First-principles data

Q: What does HSE06+SOC give for mobile electrons in beta-BaZrF6 (remark: The electrons are so heavy that they may hop rather than move in bands, which the calculation assumes)?
A: The Seebeck coefficient at 300 K (doping 1e+18 per cm³) is -763 μV/K, the Seebeck coefficient at 300 K (doping 1e+19 per cm³) is -564 μV/K, the Seebeck coefficient at 300 K (doping 1e+20 per cm³) is -366 μV/K and the Seebeck coefficient at 300 K (doping 1e+21 per cm³) is -168 μV/K.

Q: What does HSE06+SOC give for holes in Mg2B2O5 (P-1)?
A: The Seebeck coefficient at 300 K (doping 1e+18 per cm³) is 738 μV/K, the Seebeck coefficient at 300 K (doping 1e+19 per cm³) is 539 μV/K, the Seebeck coefficient at 300 K (doping 1e+20 per cm³) is 341 μV/K and the Seebeck coefficient at 300 K (doping 1e+21 per cm³) is 149 μV/K.

Q: What does r2SCAN+SOC give for mobile electrons in Sr2FeH6 (Fm-3m, No. 225)?
A: The Seebeck coefficient at 300 K (doping 1e+18 per cm³) is -624 μV/K, the Seebeck coefficient at 300 K (doping 1e+19 per cm³) is -426 μV/K, the Seebeck coefficient at 300 K (doping 1e+20 per cm³) is -234 μV/K and the Seebeck coefficient at 300 K (doping 1e+21 per cm³) is -84 μV/K.

Q: What does HSE06+SOC give for free holes in alpha-Ti3AlC2?
A: The Seebeck coefficient at 300 K (doping 1e+18 per cm³) is 8 μV/K, the Seebeck coefficient at 300 K (doping 1e+19 per cm³) is 8 μV/K and the Seebeck coefficient at 300 K (doping 1e+21 per cm³) is 10 μV/K.

Task: estimate the r2SCAN+SOC result for free holes in Rb2ZrF6 (P-3m1, No. 164) (remark: The holes are so heavy that they may hop rather than move in bands, which the calculation assumes).
Answer: Seebeck coefficient at 300 K (doping 1e+18 per cm³) 858 μV/K, Seebeck coefficient at 300 K (doping 1e+19 per cm³) 660 μV/K, Seebeck coefficient at 300 K (doping 1e+20 per cm³) 461 μV/K and Seebeck coefficient at 300 K (doping 1e+21 per cm³) 263 μV/K

Q: What does r2SCAN+SOC give for holes in Cu2CdGeSe2S2 (C2) (remark: The undoped crystal's own electrons and holes change the coefficient by 10 μV/K or more up to 10¹⁸ per cm³ at 600 K and up to 10¹⁹ at 900 K, and the second set's often at heavier doping and lower temperature too. Those values, of which some even have their sign reversed, hang on the gap, and on giving electrons and holes the same relaxation time. r2SCAN usually makes a gap too narrow. HSE06 gives these bands a gap of 1.18 eV)?
A: The Seebeck coefficient at 300 K (doping 1e+18 per cm³) is 562 μV/K, the Seebeck coefficient at 300 K (doping 1e+19 per cm³) is 368 μV/K, the Seebeck coefficient at 300 K (doping 1e+20 per cm³) is 196 μV/K and the Seebeck coefficient at 300 K (doping 1e+21 per cm³) is 69 μV/K.

Q: What does r2SCAN+SOC give for free holes in SrMg2As2 (P-3m1, No. 164)?
A: The Seebeck coefficient at 300 K (doping 1e+18 per cm³) is 487 μV/K, the Seebeck coefficient at 300 K (doping 1e+19 per cm³) is 293 μV/K, the Seebeck coefficient at 300 K (doping 1e+20 per cm³) is 126 μV/K and the Seebeck coefficient at 300 K (doping 1e+21 per cm³) is 44 μV/K.

Task: estimate the r2SCAN+SOC result for electrons in Au2SnS3 (Cmc21).
Answer: Seebeck coefficient at 300 K (doping 1e+18 per cm³) -528 μV/K, Seebeck coefficient at 300 K (doping 1e+19 per cm³) -332 μV/K, Seebeck coefficient at 300 K (doping 1e+20 per cm³) -158 μV/K and Seebeck coefficient at 300 K (doping 1e+21 per cm³) -47 μV/K

Task: estimate the HSE06+SOC result for electrons in Ba4VN4 (P-1).
Answer: Seebeck coefficient at 300 K (doping 1e+18 per cm³) -534 μV/K, Seebeck coefficient at 300 K (doping 1e+19 per cm³) -342 μV/K, Seebeck coefficient at 300 K (doping 1e+20 per cm³) -170 μV/K and Seebeck coefficient at 300 K (doping 1e+21 per cm³) -61 μV/K

Q: What does HSE06+SOC give for free holes in Cs2SiF6 (Fm-3m, No. 225) (remark: The holes are so heavy that they may hop rather than move in bands, which the calculation assumes)?
A: The Seebeck coefficient at 300 K (doping 1e+18 per cm³) is 878 μV/K, the Seebeck coefficient at 300 K (doping 1e+19 per cm³) is 680 μV/K, the Seebeck coefficient at 300 K (doping 1e+20 per cm³) is 482 μV/K and the Seebeck coefficient at 300 K (doping 1e+21 per cm³) is 282 μV/K.

Q: What does HSE06+SOC give for mobile electrons in C12H18BaN8O10 (C2, No. 5) (remark: The electrons are so heavy that they may hop rather than move in bands, which the calculation assumes)?
A: The Seebeck coefficient at 300 K (doping 1e+18 per cm³) is -710 μV/K, the Seebeck coefficient at 300 K (doping 1e+19 per cm³) is -512 μV/K, the Seebeck coefficient at 300 K (doping 1e+20 per cm³) is -314 μV/K and the Seebeck coefficient at 300 K (doping 1e+21 per cm³) is -124 μV/K.

Q: What does HSE06+SOC give for electrons in CoSi3P3 (P21)?
A: The Seebeck coefficient at 300 K (doping 1e+18 per cm³) is -594 μV/K, the Seebeck coefficient at 300 K (doping 1e+19 per cm³) is -397 μV/K, the Seebeck coefficient at 300 K (doping 1e+20 per cm³) is -213 μV/K and the Seebeck coefficient at 300 K (doping 1e+21 per cm³) is -73 μV/K.